Computed values

Crystal, Symmetry, Method, Result
La2Cu4AuGe3, P-4m2, r2SCAN meta-GGA, minimum copper–germanium bond distance d_min 2.39 Å; minimum copper–gold bond distance d_min 2.52 Å; minimum lanthanum–copper bond distance d_min 3.23 Å
YPuO2Te, I4mm, r2SCAN meta-GGA, minimum yttrium–oxygen bond distance d_min 2.25 Å; minimum plutonium–oxygen bond distance d_min 2.32 Å; minimum plutonium–tellurium bond distance d_min 3.45 Å
Mg3Ru, Pmmn, r2SCAN meta-GGA, minimum magnesium–ruthenium bond distance d_min 2.77 Å; shortest Mg–Mg bond length 2.83 Å
YCuBN, P4/nmm, r2SCAN meta-GGA, minimum boron–nitrogen bond distance d_min 1.44 Å; minimum copper–boron bond distance d_min 2.20 Å; minimum yttrium–nitrogen bond distance d_min 2.34 Å
Hf2TiNiPd3As4, Pm, r2SCAN meta-GGA, minimum nickel–arsenic bond distance d_min 2.39 Å; minimum palladium–arsenic bond distance d_min 2.48 Å; minimum titanium–arsenic bond distance d_min 2.49 Å; minimum hafnium–arsenic bond distance d_min 2.71 Å
Sc6Ir5Al, Immm, r2SCAN meta-GGA, minimum scandium–iridium bond distance d_min 2.77 Å; minimum scandium–aluminum bond distance d_min 2.83 Å
Ca2YbSbO6, Pc, r2SCAN meta-GGA, minimum antimony–oxygen bond distance d_min 1.97 Å; minimum ytterbium–oxygen bond distance d_min 2.20 Å; minimum calcium–oxygen bond distance d_min 2.23 Å
Ca6Pt5Ag, Cmmm, r2SCAN meta-GGA, minimum calcium–platinum bond distance d_min 2.97 Å; minimum calcium–silver bond distance d_min 3.07 Å
C6H14CuN4O12, P-1, r2SCAN+rVV10, minimum oxygen–hydrogen bond distance d_min 0.97 Å; minimum nitrogen–hydrogen bond distance d_min 1.02 Å; minimum carbon–oxygen bond distance d_min 1.22 Å; minimum copper–oxygen bond distance d_min 1.95 Å
ScPd8Al2, Immm, r2SCAN meta-GGA, minimum palladium–aluminum bond distance d_min 2.54 Å; minimum scandium–palladium bond distance d_min 2.70 Å
Sr2ZnAl, P21/m, r2SCAN meta-GGA, minimum zinc–aluminum bond distance d_min 2.55 Å; minimum strontium–zinc bond distance d_min 3.27 Å
FeScF6, R-3, r2SCAN+U, minimum iron–fluorine bond distance d_min 1.94 Å; minimum scandium–fluorine bond distance d_min 2.02 Å
Cs2TaNiS4, Fddd, r2SCAN+rVV10, minimum nickel–sulfur bond distance d_min 2.28 Å; minimum tantalum–sulfur bond distance d_min 2.29 Å; minimum cesium–sulfur bond distance d_min 3.56 Å
Am3SbTe2, Immm, r2SCAN+rVV10, minimum americium–antimony bond distance d_min 3.16 Å; minimum americium–tellurium bond distance d_min 3.19 Å
C15H12Cl2N2O3, Cc, r2SCAN+rVV10, minimum hydrogen–nitrogen bond distance d_min 1.02 Å; minimum hydrogen–oxygen bond distance d_min 1.02 Å; minimum carbon–hydrogen bond distance d_min 1.08 Å; minimum carbon–oxygen bond distance d_min 1.23 Å; minimum carbon–nitrogen bond distance d_min 1.29 Å; shortest C–C bond length 1.38 Å
PrRu3B2, P6/mmm, r2SCAN meta-GGA, minimum ruthenium–boron bond distance d_min 2.21 Å; shortest Pr–Pr bond length 3.03 Å